DFT results

compound, symmetry, case, method, remark, result
SnMgN, C2/m, -, r2SCAN+rVV10, -, formation energy from the elements -0.46 eV per atom
In2Ca8Ge, C2/m, -, r2SCAN, -, ρλ product along the least favorable axis 58.6 ×10⁻¹⁶ Ω m²; current spin polarisation P 65 %
Ir2Ca2Ge(110) surface, C2/c, terminated by Ca over Ir, r2SCAN, -, electron work function 2.75 eV
Ni2Ca5, C2/c, -, r2SCAN, -, density of electronic states at εF 0.59 per eV per atom
Ag5Hf, P4/mmm, ε_biax = +2% in the (001) plane, PBEsol, -, lowest q = 0 optical phonon frequency ν_opt (minus sign if imaginary) 61.47 cm⁻¹
Pt15Fe4Mn, P4/mmm, -, r2SCAN, -, shortest Fe–Pt bond length 2.72 angstrom; nearest-neighbour Pt–Pt distance 2.73 angstrom; shortest Mn–Pt bond length 2.76 angstrom
Sr7YAl16Si16O64, P-3, -, r2SCAN, -, ρ_calc 3.06 g/cm^3; energy relative to competing phases 35 meV/atom; cohesion energy 6.41 eV per atom; electronic density of states at the Fermi level N(EF) 0.06 per eV per atom
Mn2BiO5, Pbam, -, r2SCAN+U and HSE06, -, largest ωLO among the polar modes 705 cm⁻¹
Ca2SrSe3, P-3m1, "F(Se) defect, 2d site at (1/3, 2/3, 0.82)", HSE06, -, (+1/0) level relative to the valence band maximum 2.92 eV; (+1/0) level's depth below the conduction band minimum 0.05 eV
hydrogen iodide (HI), C2/c, -, r2SCAN+rVV10, -, cV(298 K) 0.299 kJ/(kg K)
RhRuTaMg, F-43m, -, r2SCAN, "metallic, and in good metals electrons carry most of the heat", electronic heat conductivity λe at room temperature by the Wiedemann–Franz–Lorenz law 50 W/(m·K); bulk/shear modulus ratio 1.90; longitudinal sound velocity 5.68 km/s; transverse wave speed cT 3.16 km/s; mean sound velocity vm 3.52 km/s; Debye temp. 424 K; κ_min 1.1 W/(m·K)
K3HF2, P-3m1, -, PET-MAD-S 1.6 (machine-learned potential), -, single-crystal elastic constant C44 20.99 GPa; Poisson's ratio νH in the Hill approximation 0.218; isotropic aggregate VP 4.737 km/s; transverse elastic wave velocity in the polycrystal 2.845 km/s; θD from elastic constants 346.5 K